{"formula": "cubic SnCu4Cr", "sg": "F-43m", "xc": "r²SCAN", "unit cell volume [Å³]": 331.4, "number of atoms in the cell": 24}
{"formula": "cubic InCuAgSc", "sg": "F-43m", "xc": "PET-MAD-S 1.6 (machine-learned potential)", "unit cell volume (Z = 4) [Å³]": 283.6}
{"formula": "1T-niobium(IV) telluride", "sg": "P-3m1", "xc": "rev-vdW-DF2", "unit cell volume (Z = 1) [Å³]": 79.47, "volume per atom [Å³]": 26.49}
{"formula": "CsTmCdTe3", "sg": "Cmcm", "xc": "rVV10", "unit cell volume (24 atoms) [Å³]": 895.2}
{"formula": "MgInCl3", "sg": "Pm-3m", "xc": "r²SCAN", "unit cell volume (5 atoms) [Å³]": 123.0}
{"formula": "cubic hydrogen", "sg": "Pa-3", "xc": "r2SCAN+D3(BJ)", "remark": "doubtful: two programs disagree under rVV10", "unit cell volume (8 atoms) [Å³]": 97.73}
{"formula": "tetragonal magnesium selenide", "sg": "P4_2/mnm", "xc": "GGA-PBEsol", "unit cell volume [Å³]": 218.3, "number of formula units Z": 4, "volume per atom [Å³]": 27.29}
{"formula": "KMn2Zn2As3", "sg": "Pmmm", "xc": "r²SCAN", "unit cell volume [Å³]": 174.2, "number of formula units Z": 1}